We ran DFT-r2SCAN on Y2ScS3 (space group P-3m1) and found that its unscreened plasma frequency is 6.11 eV, its RMS Fermi velocity is 7.73 ×10⁵ m/s, its ρλ is 10.8 ×10⁻¹⁶ Ω m², its ħω_p,min is 6.01 eV, its largest principal value of ωp is 6.31 eV and its product of resistivity and electron mean free path along the most favourable axis is 10.5 ×10⁻¹⁶ Ω m². When LaB (space group Cmcm) is calculated with r2SCAN+rVV10, the EFG tensor eigenvalue Vzz for La is 27.2 ×10²¹ V/m², the EFG asymmetry parameter η at the La site is 0.39, the La NQCC (absolute value) is 135 MHz, the La NQR frequency ν_NQR (highest line) is 28.6 MHz, the EFG tensor eigenvalue Vzz for B is -1.43 ×10²¹ V/m² and the EFG asymmetry parameter η at the B site is 0.07. We ran r2SCAN+rVV10 on CsCrSnS4 (space group Pm) and found that its density of states effective mass for electrons is 1.0 m0, its effective density of states in the conduction band at 300 K is 2.6e+19 per cm³, its separation between the lowest conduction band and the next one of the same spin is 0.95 eV, its effective mass (holes) is 1.5 m0, its hole density-of-states effective mass is 3.6 m0 and its Nv at 300 K is 1.7e+20 per cm³. We ran G0W0@r2SCAN on LuGaO3 (space group P63cm) and found that its calculated electronic energy gap Eg in the G0W0 approximation is 5.31 eV. We ran DFT-HSE06 on PbS3 (space group P-421m) and found that its calculated band gap is 1.12 eV. When a substitutional chlorine impurity at the oxygen site (ClO) in CsOH·3H2O (space group P21/c) (crystallographic site 4e, x/a = 0.0, y/b = 0.71, z/c = 0.1) is calculated with DFT-HSE06, the (−1/+1) CTL above the VBM is 4.40 eV and the (−1/+1) CTL below the CBM is 2.11 eV. When HgCd2Se2S (space group Cmc21) is calculated with r2SCAN+rVV10, the pressure derivative of the highest mode frequency is 7.8 cm-1/GPa, the mode gamma of the highest-energy phonon is 1.59, the minimum of −∂ln ωi/∂ln V over modes with ωi ≥ 50 cm-1 is -1.4 and the bulk modulus is 56 GPa. We ran DFT-r2SCAN on HfNiB3 (space group Cmcm) and found that its avg. Bader charge (Hf) is 1.74 e, its avg. Bader charge (Ni) is 0.21 e and its avg. Bader charge (B) is -0.65 e. We ran DFT-r2SCAN on CaAgSn2 (space group I4/mmm) and found that its cell volume per atom is 24.2 Å^3/atom. We ran DFT-r2SCAN on the (111) surface of Ni2FeO4 (space group Fd-3m) (ending in half a plane of Ni over Fe) and found that its outward displacement of the outermost Ni atoms relative to the slab centre is -0.06 Å. When Sc5Sn3 (space group P63/mcm) is calculated with DFT-r2SCAN, the net magnetic moment μ is 0.00 μB per atom. We ran r2SCAN with HSE06 band edges on AlSb(001) covered by Ba (remark: this method failed a lab check: a barrier's change between two contacts on one III–V crystal; this method failed a lab check: a barrier's change between two nitrides or other such compounds on Si or Ge) and found that its Schottky barrier height for electrons is 0.55 eV and its Schottky barrier height for holes is 1.02 eV. We ran r2SCAN+rVV10 on AgGeTe3 (space group Cc) and found that its formation enthalpy is -0.05 eV per atom. We ran DFT-r2SCAN on the Mössbauer hyperfine parameters of 193Ir in W5MnIr6 (space group Immm) and found that its mean IS (vs. metallic Ir) is 0.78 mm/s. We ran DFT-r2SCAN on La3InB (space group Pm-3m) and found that its La 5d electron count per atom (filled states) is 2.1, its lanthanum 5d band centre (filled states only, Fermi level at zero) is -1.25 eV, its La 4f electron count per atom (filled states) is 0.1, its lanthanum 4f band centre (filled states only, Fermi level at zero) is -0.84 eV, its In 5s electron count per atom (filled states) is 1.3 and its indium 5s band centre (filled states only, Fermi level at zero) is -4.64 eV. We ran DFT-r2SCAN on La2Pt2Sb (space group P4/mbm) and found that its avg. Bader charge (La) is 1.58 e, its avg. Bader charge (Pt) is -1.27 e and its avg. Bader charge (Sb) is -0.62 e.